1. Cs₃BS₃ (P2₁/c, no. 14): r2SCAN+rVV10 main component Vzz of the EFG tensor at B 2.29 ×10²¹ V/m², asymmetry parameter η of the B EFG tensor 0.06, magnitude of the B quadrupole coupling constant 2.25 MHz, frequency of the uppermost B NQR line 1.13 MHz
2. Pt₂ZnIn₂ (Immm, no. 71): DFT (r2SCAN) main component Vzz of the EFG tensor at Zn 12.2 ×10²¹ V/m², asymmetry parameter η of the Zn EFG tensor 0.71, magnitude of the Zn quadrupole coupling constant 36.1 MHz, frequency of the uppermost Zn NQR line 10.0 MHz, main component Vzz of the EFG tensor at In -6.78 ×10²¹ V/m², asymmetry parameter η of the In EFG tensor 0.41
3. SnGe (P6₃mc, no. 186): DFT (r2SCAN) main component Vzz of the EFG tensor at Sn 1.03 ×10²¹ V/m², asymmetry parameter η of the Sn EFG tensor 0.00, main component Vzz of the EFG tensor at Ge 0.77 ×10²¹ V/m², asymmetry parameter η of the Ge EFG tensor 0.00, magnitude of the Ge quadrupole coupling constant 3.67 MHz, frequency of the uppermost Ge NQR line 0.611 MHz
4. Nb₄MoFe (P4/mmm, no. 123): DFT (r2SCAN) main component Vzz of the EFG tensor at Fe -3.14 ×10²¹ V/m², asymmetry parameter η of the Fe EFG tensor 0.00
5. AgHg₂BSe₄ (I4̄, no. 82): r2SCAN+rVV10 main component Vzz of the EFG tensor at Ag -3.60 ×10²¹ V/m², asymmetry parameter η of the Ag EFG tensor 0.00, asymmetry parameter η of the B EFG tensor 0.00
6. Tl₆SI₄ (P4/mnc, no. 128): r2SCAN+rVV10 main component Vzz of the EFG tensor at S 1.65 ×10²¹ V/m², asymmetry parameter η of the S EFG tensor 0.00, magnitude of the S quadrupole coupling constant 2.77 MHz, frequency of the uppermost S NQR line 1.38 MHz, main component Vzz of the EFG tensor at I 6.38 ×10²¹ V/m², asymmetry parameter η of the I EFG tensor 0.41
7. RhBO₃ (R3̄c, no. 167): DFT (r2SCAN) main component Vzz of the EFG tensor at O -12.0 ×10²¹ V/m², asymmetry parameter η of the O EFG tensor 0.14, magnitude of the O quadrupole coupling constant 7.46 MHz, frequency of the uppermost O NQR line 2.23 MHz
8. CsCaICl2 (P4/mmm): r2SCAN+rVV10 main component Vzz of the EFG tensor at Cl 3.82 ×10²¹ V/m², asymmetry parameter η of the Cl EFG tensor 0.41, magnitude of the Cl quadrupole coupling constant 7.54 MHz, frequency of the uppermost Cl NQR line 3.87 MHz